Computed values

1. Zn$_2$MnSiO$_6$ in P2$_1$, No. 4: r2SCAN+U unit cell volume (40 atoms) 439.2 Å³
2. strontium tin telluride Sr$_4$SnTe$_5$ in R$\bar{3}$m, No. 166: r2SCAN+rVV10 unit cell volume (hexagonal axes) 1084 Å³, number of atoms in the cell 30
3. InGaSSe in R3m, No. 160: r2SCAN+D3(BJ) unit cell volume (hexagonal axes) 607.8 Å³, number of formula units Z 6
4. alpha-Fe2O3 in R-3c: HSE06 unit cell volume (hexagonal axes) 300.9 Å³, number of formula units Z 6
5. WVRu6 in P-6m2: r²SCAN unit cell volume 110.1 Å³, number of atoms in the cell 8, volume per atom 13.77 Å³
6. BaLaSb$_2$S$_6$ in P2$_1$/c, No. 14: r2SCAN+rVV10 unit cell volume (40 atoms) 1023 Å³
7. Cs$_2$PbF$_2$I$_4$ in I4/mmm, No. 139: SevenNet-l3i5 (machine-learned potential) (remark: doubtful: it relaxed to a cell whose proportions differ from the given one's by over 8%) unit cell volume (Z = 2) 791.3 Å³
8. Rh-Ni-Zn compound RhNiZn$_2$ in P4/mmm, No. 123: HSE06 unit cell volume (4 atoms) 50.71 Å³
9. CoNb2S6 in P-3m1: r2SCAN+rVV10 unit cell volume 161.4 Å³, number of formula units Z 1, volume per atom 17.93 Å³
10. Fe4Co3Pt2 in Imm2: PET-OMat-S (machine-learned potential) unit cell volume (18 atoms) 225.1 Å³
11. YAgSSe in P2$_1$, No. 4: PBEsol unit cell volume 177.2 Å³, number of atoms in the cell 8
12. platinum tin niobium sulfide PtSn$_2$Nb$_2$S$_{10}$ in Cm, No. 8: PET-OMAD-S+D3(BJ) (machine-learned potential) unit cell volume 579.1 Å³, number of formula units Z 2